Calculated properties

r²SCAN+rVV10 gives RbNaTaBr6 [#163] a site-resolved magnetic moment (Ta) of 0.62 μ_B.
r2SCAN predicts that SrB2S4 [#9] has a Pugh's ratio B/G of 1.91, a longitudinal wave velocity of 4.78 km/s, a vt of 2.65 km/s, an average speed of sound of 2.96 km/s, a Debye temperature (ΘD) of 323 K and a κ_min of 0.76 W/m-K.
HSE06 predicts that ordered Pt3Si0.75Ge0.25 [#111] has a density of states N(E) averaged over approximately EF ± 0.4 eV of 0.241 states/eV per atom.
r2SCAN gives AlHfTaO6 [P42nm] (on the lattice of AlGeTaO6) a conduction-band effective mass of 1.04 m_0.
r2SCAN predicts that L10 CoPt [#123] (-2% uniaxial strain parallel to [001]) has a softest optical mode frequency at q = 0 (negative if unstable) of 162.8 cm-1.
HSE06 gives Sr2CuCrO3S [P4/nmm] a calculated minimum direct energy gap of 2.91 eV.
OFR2 gives Cd substituting for Ca in CaZnPtGe2 [I-4m2] (1 in 5) a density of states N(E) averaged over approximately EF ± 0.4 eV of 0.330 states/eV per atom.
r²SCAN+U and HSE06 predicts that Li2MnSiO4 [#31] has a stiffness coefficient c11 of 205 GPa, a stiffness coefficient c12 of 78.6 GPa, a stiffness coefficient c13 of 74.6 GPa, a stiffness coefficient c22 of 131 GPa, a stiffness coefficient c23 of 43.7 GPa and a stiffness coefficient c33 of 156 GPa.
r2SCAN gives Zr2CdAl [#123] a formation energy from the elements of -0.29 eV per atom.
HSE06 predicts that a SrPdSb(11-20) slab [#187] (t_film = 11.3 Å) has a WF of 3.96 eV.
LDA predicts that TaIrNi [#194] has a formation energy from the elements of -0.51 eV per atom.
r2SCAN gives Rh2ZnIn2 [#71] (remark: metallic, and in good metals electrons carry most of the heat) a Pugh's ratio B/G of 2.57, a longitudinal wave velocity of 4.67 km/s, a vt of 2.36 km/s, an average speed of sound of 2.65 km/s, a Debye temperature (ΘD) of 305 K and a κ_min of 0.78 W/m-K.